Simulation summary

| Compound | Space group | Case | Theory | Result |
|---|---|---|---|---|
| (110) Ga2Ag2TeSe3 surface | C2 | outermost layer Ag, subsurface Se, from the bulk band edges | hybrid DFT (HSE06) | valence band maximum below the vacuum level 5.80 eV |
| TaRuCo2 | I4/mmm | - | DFT (PBEsol) | average volume per atom 12.6 Å^3/atom |
| InAsO4·H2O | P-1 | - | DFT (r2SCAN) | average volume of indium atoms by Bader partitioning 11.6 Å^3; average volume of hydrogen atoms by Bader partitioning 1.6 Å^3; average volume of arsenic atoms by Bader partitioning 7.7 Å^3; average volume of oxygen atoms by Bader partitioning 15.3 Å^3 |
| Pt2CaSrO6 | C2/m | - | SevenNet-0 (machine-learned potential) | bulk modulus B_0 139 GPa |
| Mo2KSbSe | P-6m2 | - | r2SCAN+rVV10 | magnetic moment per atom 0.00 μB per atom |
| Ba3CoSn2O9 | P-3m1 | - | r2SCAN with spin–orbit coupling | local orbital moment on Co for spin quantisation along the a axis 0.056 Bohr magnetons |
| Zr3Ti3CuSe2 | P-62m | - | SevenNet-0 (machine-learned potential) | lowest zone-centre optic mode frequency (negative when imaginary) 58.93 cm⁻¹ |
| GaLa4TeS2 | P2/m | - | r2SCAN+rVV10 | 5d-projected electron count per La site in the occupied bands 2.1; centre of gravity of the occupied La 5d states with respect to the Fermi energy -2.68 eV; 4f-projected electron count per La site in the occupied bands 0.2; centre of gravity of the occupied La 4f states with respect to the Fermi energy -2.18 eV; 4s-projected electron count per Ga site in the occupied bands 1.2; centre of gravity of the occupied Ga 4s states with respect to the Fermi energy -5.54 eV |
| Ba3As2O | Pbam | - | r2SCAN+rVV10 | root-mean-square displacement of Ba along one axis at 0 K 0.041 Å; root-mean-square displacement of As along one axis at 0 K 0.048 Å; root-mean-square displacement of O along one axis at 0 K 0.069 Å |
| IGZO | P2/m | Al at the Zn position neighboring Al at the Ga position, ordered arrangement of the alloy atoms | hybrid DFT (HSE06) | net spin magnetic moment m_s at defect charge +1 0 Bohr magnetons |
| Tc4U2La3 | C2/m | - | DFT (r2SCAN) | shortest U–Tc distance 2.50 Å; shortest La–Tc distance 3.18 Å |
| C14H4Br10 | P-1 | - | rVV10 | calculated direct band gap 2.301 eV |